Task: estimate the r2SCAN+rVV10 result for MnTa2Se2S4 [Cc].
Answer: energy above hull 55 meV/atom, cohesive energy 5.19 eV/atom, states at Fermi level 0.52 per eV per atom, unenhanced Sommerfeld coefficient 11.07 mJ/(mol K²), density 6.52 g/cm³ and formation energy with spin-orbit coupling -0.985 eV/atom

Q: What does r²SCAN give for Ba$_3$Sr [P2/m, no. 10]?
A: The energy above hull is 0.0 meV/atom, the cohesive energy is 2.00 eV/atom, the states at Fermi level is 0.82 per eV per atom, the unenhanced Sommerfeld coefficient is 7.76 mJ/(mol K²) and the density is 3.26 g/cm³.

Q: What does r²SCAN give for SrLa$_5$Au$_6$ [Cmmm, no. 65]?
A: The energy above hull is 54 meV/atom, the cohesive energy is 4.33 eV/atom, the states at Fermi level is 0.75 per eV per atom, the unenhanced Sommerfeld coefficient is 21.2 mJ/(mol K²), the density is 10.08 g/cm³ and the formation energy with spin-orbit coupling is -0.848 eV/atom.

Task: estimate the r²SCAN result for Ti$_2$Sn [Cmcm, no. 63].
Answer: energy above hull 26 meV/atom, cohesive energy 4.57 eV/atom, states at Fermi level 0.67 per eV per atom, unenhanced Sommerfeld coefficient 4.74 mJ/(mol K²), density 6.38 g/cm³ and formation energy with spin-orbit coupling -0.358 eV/atom